According to r2SCAN with HSE06 band edges, H in an interstitial position in beta-silver metavanadate (space group No. 8) has a 300 K emission peak width (FWHM) for capture of a VBM hole by the 0 charge state of 0.51 eV.

At the hybrid DFT (HSE06) level, Nb substituting for Hf in hafnium dioxide (space group No. 137) shows a 300 K emission peak width (FWHM) for capture of a VBM hole by the 0 charge state of 0.69 eV.

According to r2SCAN with HSE06 band edges, an O-site vacancy in MgPt3O6 (space group No. 65) (Wyckoff position 8p at (0.21, 0.37, 0)) has a 300 K emission peak width (FWHM) for capture of a CBM electron by the 0 charge state of 0.25 eV.

At the r2SCAN with HSE06 band edges level, O substituting for P in InAlP2 (space group No. 115) (remark: further charges may be stable) shows a 300 K emission peak width (FWHM) for capture of a VBM hole by the 0 charge state of 0.44 eV.